[r²SCAN] LuPt in Pnma: plasma frequency = 4.17 eV, rms Fermi velocity = 5.11 ×10⁵ m/s, resistivity times mean free path = 15.6 ×10⁻¹⁶ Ω m², lowest plasma frequency = 3.46 eV, highest plasma frequency = 4.80 eV, resistivity times mean free path along best axis = 12.3 ×10⁻¹⁶ Ω m²
[r2SCAN+rVV10] Y2PCl2 in P-3m1: quadrupole coupling size (Cl) = 2.50 MHz, highest NQR line (Cl) = 1.25 MHz
[r²SCAN] Ca2GaAlO5 in Ima2: distance to the next valence band = 0.43 eV
[HSE06] GaAsO4 in C2221, (001) face, terminated by a half-occupied layer of Ga, with O beneath, from the bulk band edges: surface electron affinity = 4.38 eV
[r2SCAN with HSE06's shift] amorphous Si30Ge28Se37Te5 (remark: a learned potential made the glass): refractive index at 1550 nm = 3.202
[HSE06] In3Ga3TeSe5Cl6 in P1: theoretical least direct gap = 3.33 eV, density = 3.74 g/cm³, energy above competing phases = 14 meV/atom
[r²SCAN] ω-phase FeCu2Al7: shear modulus = 79.8 GPa, Young's modulus = 197 GPa, Poisson ratio = 0.23, density = 4.29 g/cm³, hydrostatic bulk modulus = 123 GPa, universal anisotropy index = 0.12 [lab value: density 4.3 g/cm³ (tetragonal, β(FeCu))]
[r²SCAN] Cs2LiCuF6 in P-3m1: distance to the next valence band of its spin = 0.00 eV, distance to the valence top of the other spin = 0.51 eV
[r2SCAN+rVV10] Tl3La2YSe6 in C2/m: formation energy = -1.63 eV/atom
[r²SCAN] LaIr2SnGe in P4/nmm, 119Sn nuclear gamma resonance (NGR) spectrum: isomer shift against CaSnO3 or SnO2 (Sn) = 1.52 mm/s, quadrupole splitting (Sn) = 0.49 mm/s, field gradient Vzz (Sn) = -5.95 ×10²¹ V/m², field gradient's asymmetry (Sn) = 0.00
[r²SCAN] Cr3MnGa2 in P4mm: lattice constant a = 2.913 Å, lattice constant c = 8.504 Å
[r²SCAN] Ba4PdIn in C2/c: nearest neighbours (Ba–Pd) = 3.36 Å, nearest neighbours (Ba–In) = 3.60 Å
[r²SCAN] Y3Pd7Ag2 in R-3m: absorption of a small sphere in water (400 to 700 nm) = 18 μm²/μm³, absorption of a small sphere in water (700 to 1350 nm) = 4.6 μm²/μm³
[AM05] Mg2ScWO6 in C2/m (remark: doubtful: a missing or small moment may come from starting with too little spin, or none): density of states within about 0.2 eV of the Fermi level = 0.426 states/eV per atom
[HSE06] K2NiF4-type Rb2ZnF4 in I4/mmm: theoretical band gap = 6.73 eV
[r2SCAN+rVV10 and r2SCAN] α-V2O5 in Pmmn: strongest infrared line = 500 cm-1, strongest infrared line's intensity = 4128 km/mol, total infrared intensity = 12110 km/mol, highest polar longitudinal frequency = 1104 cm-1